Simulation summary

Ba2CoGa [R3m, rhombohedral], cell parameters taken from Ba2PtGa | r2SCAN+rVV10 | average DOS within approximately ±0.2 eV of the Fermi level 1.148 states/eV per atom